Calculated properties

| crystal | symmetry | case | method | remark | result |
|---|---|---|---|---|---|
| NbMoCo3Al3 | Pmm2 | - | MS-PBEl | - | density of states within about 0.2 eV of the Fermi level 0.549 states/eV per atom; spin polarisation near the Fermi level 22.46 %; largest spin moment on one atom 1.749 μB |
| CaNb2O4 | Pbcm | - | DD-RSH-CAM with spin-orbit coupling | - | calculated band gap 2.27 eV |
| Sn4Cu4YLa | P4mm | - | DFT (r2SCAN) | - | field gradient Vzz (La) 5.44 ×10²¹ V/m²; field gradient's asymmetry (La) 0.00; quadrupole coupling size (La) 27.1 MHz; highest NQR line (La) 5.81 MHz; field gradient Vzz (Y) 1.79 ×10²¹ V/m²; field gradient's asymmetry (Y) 0.00 |
| AlGaAu2 | R3m | - | DFT (r2SCAN) | - | resistivity times mean free path along worst axis 9.96 ×10⁻¹⁶ Ω m² |
| spinel-type ZnAl2O4(001)–Rh(111) interface | - | - | r2SCAN+rVV10 | this method failed a lab check: a work of adhesion's change between two substrates | work of separation 1.13 J/m²; work of adhesion (at most twice the metal's surface energy) 1.13 J/m²; contact angle 125 degrees |
| melt-quenched amorphous Se0.5Sb0.31As0.19 | - | - | r2SCAN+rVV10 | a learned potential made the glass | harmonic heat capacity (500 K) 0.269 J/(g K); harmonic heat capacity (600 K) 0.270 J/(g K) |
| ZnNa2Po2 | Ibam | - | r2SCAN+rVV10 | - | energy above hull 0.0 meV/atom; cohesive energy 2.45 eV/atom; density 5.82 g/cm³; formation energy with spin-orbit coupling -0.605 eV/atom |
| Mg2CaGe | P4/nmm | - | DFT (r2SCAN) | - | states at the Fermi level per eV per atom of its element (Ca 3d) 0.16; states at the Fermi level per eV per atom of its element (Ge 4s) 0.007; states at the Fermi level per eV per atom of its element (Ge 4p) 0.028 |
| MoLi3O3F3 | R3 | +1% biaxial strain parallel to (0001) | DFT (r2SCAN) | - | static dielectric constant 10.2 |
| SrBiC2O6 | C2/c | neutral missing bismuth atom (VBi), Bi-rich | DFT (r2SCAN) | Another defect let the crystal relax to a form that is 5 meV per atom lower, so the crystal may be unstable, though in a metal so small a gain may come from the sampling of k-points | unrelaxed formation energy 3.27 eV |
| Au4Pd4Mg | I4/mmm | - | DFT (r2SCAN) | - | shear modulus 47 GPa; Young's modulus 129 GPa |
| Sr3Te2Se | P-3m1 | - | r2SCAN and r2SCAN+rVV10 | - | highest polar longitudinal frequency 181 cm-1 |